Calculated properties

compound & symmetry & system & experiment & method & result \\
\hline
Pb3S4Sn & C2/m & -1.5% biaxial strain in the (001) plane & - & PBEsol & strain-induced change in total energy 3.910 meV per atom; avg. in-plane stress (+ = tension) -1.670 GPa \\
Ag2F6RhTl & R-3 & - & - & r2SCAN + spin-orbit coupling & electronic band gap at the r2SCAN+SOC level 1.87 eV \\
CdS (cadmium monosulfide) & P63mc & (10-10) facet, CdS-terminated, with Cd2S2 beneath & - & r2SCAN+rVV10 & position of filled surface states above the valence band edge 0.47 eV; mean in-plane tensile surface stress -0.1 N/m \\
ZrO2 & P42/nmc & -1% biaxial strain in the (100) plane & ZrO2 (tetragonal, P42/nmc): smallest direct gap = 5.87 eV (film, nanostructure, 5 nm layers in Al2O3 nanolaminate, Al2O3 absorption subtracted, optical transmission and reflection) & GW (G0W0 from PBEsol) & theoretical minimum direct energy gap 5.742 eV \\